DFT results

- Na2ScGaI6 in R3: r2SCAN+rVV10 absolute value of eQV_zz/h at the gallium nucleus 0.089 MHz, highest Ga NQR frequency 0.044 MHz
- La$_2$SiO$_5$ (lanthanum monosilicate) in C2/c, no. 15: r2SCAN meta-GGA average volume per atom 16.3 Å³ per atom
- Co$_2$FeZr in R$\bar{3}$m, no. 166: r2SCAN meta-GGA formation energy -0.19 eV per atom
- pyrochlore indium digermanate, Re incorporated on the In sublattice (Re$_{\mathrm{In}}$), 1 in 8: DFT (PBEsol) (remark: doubtful) total magnetization of the cell 0.111 Bohr magnetons, maximum site-projected spin moment 0.073 Bohr magnetons
- LaO$_2$ScSe in Cmcm, no. 63: r2SCAN meta-GGA average volume per atom 18.1 Å³ per atom
- CsK3ZnSb2 in P63/mmc: HSE06 hybrid DFT theoretical minimum direct band gap 1.72 eV, theoretical E$_g$^SOC 1.56 eV, theoretical smallest direct gap including spin–orbit coupling (SOC) 1.56 eV
- BaSrAuAs in F-43m: r2SCAN+rVV10 and r2SCAN position of the strongest infrared absorption band 115 cm-1, integrated IR intensity (strongest peak) 1167 km/mol, ΣI_IR 1288 km/mol, highest polar longitudinal optical phonon frequency 156 cm-1
- ScOBr in Pmmn: r2SCAN+rVV10 avg. on-site spring constant k of Sc 235 N/m, avg. on-site spring constant k of O 201 N/m, avg. on-site spring constant k of Br 77 N/m
- PdZn$_2$ in C2/c, no. 15: r2SCAN meta-GGA spectral extent of optical hyperbolicity 0.00 eV, mean ε2 over 800–2500 nm (interband only, no Drude term) 23
- Ca4Mn2O7 in Cmce: r2SCAN+U theoretical minimum direct band gap 2.39 eV
- Ag$_2$AlLa$_3$ in P4/mmm, no. 123: r2SCAN meta-GGA V$_{zz}$ at the Al nucleus -1.21 ×10²¹ V/m², asymmetry parameter of the electric field gradient at Al 0.00, absolute value of eQV_zz/h at the aluminum nucleus 4.31 MHz, highest Al NQR frequency 1.29 MHz
- C$_{13}$H$_{11}$NOS in P2$_1$, no. 4: r2SCAN+rVV10 effective mass of electrons along the crystallographic b axis 2.2 mₑ, electron effective mass along [100] 3.9 mₑ, conduction-band effective mass normal to the (001) plane 28 mₑ